Simulation summary

Within r2SCAN, BaPr₂ZnS₅ (barium praseodymium zinc sulfide) (space group I4/mcm) is found to have a highest mode slope of 6.3 cm-1/GPa, a highest mode Gruneisen parameter of 1.10, a least Gruneisen parameter of modes from 50 cm-1 of 0.67 and a bulk modulus of 66 GPa.

Y2TeO6 (space group P212121) was studied in r2SCAN, where its highest mode slope equals 5.8 cm-1/GPa, its highest mode Gruneisen parameter equals 1.08, its least Gruneisen parameter of modes from 50 cm-1 equals 0.16 and its bulk modulus equals 141 GPa.

wurtzite-derived Mg₂SbN₃ (space group Cmc2₁) was studied in r2SCAN, where its highest mode slope equals 5.7 cm-1/GPa, its highest mode Gruneisen parameter equals 0.96, its least Gruneisen parameter of modes from 50 cm-1 equals -0.1 and its bulk modulus equals 125 GPa.

PdPS (space group Pbcn) was studied in r2SCAN+rVV10, where its highest mode slope equals 5.0 cm-1/GPa, its highest mode Gruneisen parameter equals 0.54, its least Gruneisen parameter of modes from 50 cm-1 equals -0.6 and its bulk modulus equals 52 GPa.